Calculated properties

Ag1 Ga2 Zr1 (P4/mmm, No. 123) was studied in DFT-PBEsol, where its (ρλ)_avg over directions equals 14.39 10⁻¹⁶ Ω m², its ρλ figure of merit for basal-plane transport equals 18.15 10⁻¹⁶ Ω m², its out-of-plane (c-axis) ρλ product equals 10.18 10⁻¹⁶ Ω m², its isotropic Poisson ratio (VRH) equals 0.290, its polycrystalline longitudinal sound velocity equals 4.862 km s⁻¹ and its v_t (polycrystal) equals 2.645 km s⁻¹.